Simulation summary

With vdW-DF2, we obtain for barite (barium sulphate) a volume of the conventional unit cell (24 atoms) of 370.8 Å³ and a volume per atom of 15.45 Å³. Calculations on tetragonal Bi1 Te4 Tl3 [#139] with PBEsol yield a volume of the conventional unit cell (16 atoms) of 513.5 Å³. Calculations on tetragonal Ga4 Ni3 Y2 Zn1 [#115] with r2SCAN yield a volume of the conventional unit cell of 164.4 Å³ and a number of atoms in the cell of 10. Calculations on monoclinic Ir3 Rh3 W2 [#6] with r2SCAN yield a volume of the conventional unit cell of 113.9 Å³, a number of atoms in the cell of 8 and a volume per atom of 14.24 Å³. With r2SCAN+rVV10, we obtain for cubic Pt1 Se3 Sr4 [#221] a volume of the conventional unit cell of 239.0 Å³, a number of formula units Z of 1 and a volume per atom of 29.87 Å³. Calculations on orthorhombic ordered Cd0.25Zn0.75O [#31] with r2SCAN yield a volume of the conventional unit cell (16 atoms) of 204.6 Å³. With SevenNet-l3i5 (machine-learned potential), we obtain for layered perovskite dipotassium nickel tetrafluoride a volume of the conventional unit cell of 220.4 Å³, a number of atoms in the cell of 14 and a volume per atom of 15.74 Å³. With HSE06, we obtain for monoclinic Al3 Co1 Cu2 Li1 Sc1 Zr1 [#6] a volume of the conventional unit cell (Z = 1) of 142.3 Å³. Calculations on AuCu3-type LuGa3 with r2SCAN yield a volume of the conventional unit cell (Z = 1) of 72.52 Å³. With r2SCAN, we obtain for Ba3In7Sn4 [C2/m] a volume of the conventional unit cell of 871.9 Å³ and a number of atoms in the cell of 28. With PBEsol, we obtain for trigonal Cs1 Na2 O8 P2 Sc1 [#164] a volume of the conventional unit cell of 190.2 Å³ and a number of atoms in the cell of 14. With PET-OMAD-S (machine-learned potential), we obtain for HfSi2 [P6222] a volume of the conventional unit cell (9 atoms) of 142.3 Å³.